Computed values

Q: What does the study of adsorption in HSE06 (starting from r2SCAN's structures) give for tetragonal Nb₃S₂(001) surface [I4/mmm]?
A: The E_ads(H) from HSE06 is 0.43 eV.

Task: estimate the the study of adsorption in HSE06 (starting from r2SCAN's structures) result for the (001) surface of Hf2GaSb3 [P-4m2].
Answer: E_ads(H) from HSE06 -0.054 eV